DFT results

Compound  Symmetry  experimental value  Functional  Result
rhombohedral Na2Lu5Au3O10  R-3m, #166  -  r²SCAN  density 9.55 g/cc; energy relative to the most stable decomposition products 55 meV atom⁻¹; cohesive energy 5.79 eV/atom
monoclinic RbLuTiO4  P21/m, #11  -  GGA-PBE  density 6.09 g/cc; energy relative to the most stable decomposition products 83 meV atom⁻¹; cohesive energy 6.14 eV/atom
BiMn3Te2  R-3m  -  r²SCAN  density 7.13 g/cc; cohesive energy 3.09 eV/atom; Fermi-level density of states 0.20 per eV per atom
orthorhombic MnBr2  Pnnm, #58  MnBr2 (P-3m1): density 4.385 g/cm³ (298 K, specific gravity 25/4 C)  r²SCAN+U+rVV10  density 4.50 g/cc
TcO3  Pmmm  -  r²SCAN  density 4.46 g/cc; energy relative to the most stable decomposition products 30 meV atom⁻¹; cohesive energy 5.13 eV/atom; Fermi-level density of states 0.28 per eV per atom
tetragonal Li2(BF4)F  I41/amd, #141  -  r²SCAN  density 2.51 g/cc; energy relative to the most stable decomposition products 29 meV atom⁻¹; cohesive energy 4.86 eV/atom
monoclinic KLiS2O7  C2, #5  -  r²SCAN  density 2.56 g/cc; energy relative to the most stable decomposition products 43 meV atom⁻¹; cohesive energy 4.29 eV/atom
CsRbRe2O8  I-4  -  r²SCAN  density 4.94 g/cc; energy relative to the most stable decomposition products 4 meV atom⁻¹; cohesive energy 5.32 eV/atom
monoclinic CdMnOF2  Cc, #9  -  r²SCAN+U  density 5.55 g/cc
cubic perovskite BaMoO3  Pm-3m  density 7.08 g/cm³ (cubic perovskite, theoretical density)  GGA-PBE  density 6.98 g/cc; energy relative to the most stable decomposition products 20 meV atom⁻¹; cohesive energy 5.90 eV/atom; Fermi-level density of states 0.43 per eV per atom
Sr2P2Se6  P21/c  -  r²SCAN+rVV10  density 4.43 g/cc; energy relative to the most stable decomposition products -154 meV atom⁻¹; cohesive energy 3.86 eV/atom
2H-MoTe2  P63/mmc, #194  density 7.7 g/cm³ (hexagonal, 298 K)  r²SCAN+D4  density 7.51 g/cc; energy relative to the most stable decomposition products -80 meV atom⁻¹
monoclinic LiGeTaO5  C2/c, #15  -  r²SCAN  density 5.64 g/cc; energy relative to the most stable decomposition products 8 meV atom⁻¹; cohesive energy 5.97 eV/atom
monoclinic BeH2B2O5  P21, #4  -  GGA-PBE  density 2.71 g/cc; energy relative to the most stable decomposition products 82 meV atom⁻¹; cohesive energy 5.64 eV/atom
Heusler ScPd2Al  Fm-3m, #225  -  GGA-PBEsol  density 7.540 g/cc; avg. NN distance rNN 2.731 Å; unit cell dimension a 6.307 Å; Sc-site bond length averaged over the 8 nearest neighbours 2.731 Å
rhombohedral Gd2Ir6Cu6Zn5  R-3m, #166  -  r²SCAN  density 12.72 g/cc; cohesive energy 4.59 eV/atom; Fermi-level density of states 0.42 per eV per atom